Tl2HfSe3 [P21/m]; r2SCAN+rVV10; average Tl vibrational frequency ω_av 45 1/cm; average Hf vibrational frequency ω_av 103 1/cm; average Se vibrational frequency ω_av 136 1/cm
GaAl2N3 [Cc]; r2SCAN meta-GGA; average Ga vibrational frequency ω_av 243 1/cm; average Al vibrational frequency ω_av 439 1/cm; average N vibrational frequency ω_av 617 1/cm
YFeF5 [C2/c]; r2SCAN+U; average Y vibrational frequency ω_av 199 1/cm; average Fe vibrational frequency ω_av 223 1/cm; average F vibrational frequency ω_av 264 1/cm
MnHf4(PO4)6 [R-3]; r2SCAN+U; average Mn vibrational frequency ω_av 139 1/cm; average Hf vibrational frequency ω_av 165 1/cm; average P vibrational frequency ω_av 662 1/cm; average O vibrational frequency ω_av 510 1/cm
2H-silver ferrite; r2SCAN+U; average Ag vibrational frequency ω_av 119 1/cm; average Fe vibrational frequency ω_av 239 1/cm; average O vibrational frequency ω_av 433 1/cm
Cu2ZnO4 [Fd-3m]; r2SCAN meta-GGA; average phonon frequency 365 1/cm; Θ_D from the first moment of the phonon DOS 699 K; largest gap in the vibrational density of states (VDOS) 35 1/cm; zero-point energy 67.8 meV per atom; specific isochoric heat capacity c_v at T = 298 K 0.518 kJ/(kg K)